DFT results

crystal, space group, method, result
tetragonal Cd5ZrSc4, #123, GGA-PBEsol, volume of the conventional unit cell (Z = 1) 210.8 Å³; volume per atom 21.08 Å³
InSc2C MAX phase, -, r²SCAN+rVV10, volume of the unit cell 147.0 Å³; number of atoms in the cell 8; volume per atom 18.38 Å³
hexagonal Co6WTi, #187, GGA-PBEsol, conventional cell volume 88.24 Å³; number of atoms in the cell 8; volume per atom 11.03 Å³
tetragonal Sn2NiRuV2, #122, r2SCAN meta-GGA, unit-cell volume 414.7 Å³; number of atoms in the cell 24
KSrI3, Cmcm, r2SCAN meta-GGA, unit cell volume 884.9 Å³; number of atoms in the cell 20; volume per atom 44.24 Å³
rhombohedral NaCl, #160, GGA-PBEsol, "unit cell volume (hexagonal axes, 24 atoms) 702.7 Å³; volume per atom 29.28 Å³"
rhombohedral La2Ge2Se, #166, DFT-LDA, unit cell volume (hexagonal axes) 367.9 Å³; number of atoms in the cell 15; volume per atom 24.53 Å³
orthorhombic RuSrH8, #59, r²SCAN+rVV10, unit cell volume (Z = 2) 179.0 Å³; volume per atom 8.950 Å³
orthorhombic RhFe5, #65, r2SCAN meta-GGA, conventional cell volume 147.8 Å³; number of formula units Z 2
hexagonal Cu4Zr3Si2, #189, r²SCAN+D3(BJ), unit cell volume 136.0 Å³; number of formula units Z 1
KLu2FeO6, R-3, r2SCAN meta-GGA, volume of the conventional unit cell (hexagonal axes) 409.9 Å³; number of formula units Z 3
monoclinic WCa2O5, #5, MACE-MPA-0 (machine-learned potential), unit cell volume 248.5 Å³; number of atoms in the cell 16
tetragonal ZnBeSi2As4, #82, HSE06 hybrid DFT, unit-cell volume 322.6 Å³; number of atoms in the cell 16
hexagonal BeThGe, #187, r2SCAN meta-GGA, unit-cell volume (3 atoms) 58.95 Å³
tetragonal CaC2, #139, DFT-LDA, volume of the unit cell 89.03 Å³; number of formula units Z 2; volume per atom 14.84 Å³
tetragonal InSrN, #129, PET-MAD-S 1.6 (machine-learned potential), volume of the unit cell (6 atoms) 125.3 Å³; volume per atom 20.89 Å³